Calculated properties

Pd8Zn2In in C2/m, monoclinic by r2SCAN => reflectance (λ = 450 nm) 55 %, reflectance (λ = 550 nm) 60 %, reflectance (λ = 633 nm) 63 %, reflectance (λ = 650 nm) 64 %